* CdSiP₂ (space group I4̄2d, #122), temperature: 300: Boltzmann equation in the hybrid HSE06 mean lattice thermal conductivity at 300 K by the Boltzmann equation in HSE06 13.77 W/(m K), lattice thermal conductivity in its worst direction at 300 K by the Boltzmann equation in HSE06 12.78 W/(m K), ratio of the best direction's lattice thermal conductivity to the worst's at 300 K by the Boltzmann equation in HSE06 1.12, mean width of the phonons, as a share of their frequency, at 300 K by the Boltzmann equation in HSE06 0.79 %, share of the lattice thermal conductivity that is tunnelling between modes at 300 K by the Boltzmann equation in HSE06 0.68 %; vs measured: thermal conductivity = 13.6 W/(m K) (chalcopyrite, single crystal)
* NbTaCaO₄ (space group Pma2, #28), temperature: 300: Boltzmann equation in the hybrid HSE06 mean lattice thermal conductivity at 300 K by the Boltzmann equation in HSE06 25.08 W/(m K), lattice thermal conductivity in HSE06 at 300 K in the worst direction 8.12 W/(m K), ratio of the lattice thermal conductivity in HSE06 at 300 K in the best direction to that in the worst 4.3, mean width of the phonons, as a share of their frequency, in HSE06 at 300 K 0.5 %, share of the lattice thermal conductivity that is tunnelling between modes at 300 K by the Boltzmann equation in HSE06 1.35 %